Computed values

| Formula | Symmetry | Method | Density ρ [g/cm3] | Crystal binding energy relative to isolated atoms [eV per atom] |
|---|---|---|---|---|
| CdLi4N2 | Immm | r²SCAN | 2.82 | 2.73 |